Simulation summary

Ti₂AgAu₃ intermetallic (space group Imma, no. 74)
functional: PBEsol
formation energy from the elements: -0.3 eV/atom

Mn2Ge (space group P-3m1)
functional: r²SCAN
formation energy from the elements: -0.1 eV/atom